Simulation summary

r²SCAN gives MnRhTe [F-43m, cubic] a density of states within about 0.2 eV of the Fermi level of 0.434 states/eV per atom, a mean Fermi velocity of 5.586 10⁵ m/s, a spin polarisation near the Fermi level of 64.57 %, a shear modulus (Hill average) of 29.12 GPa, a Young's modulus (Hill average) of 80.51 GPa and an elastic constant C11 of 144.8 GPa.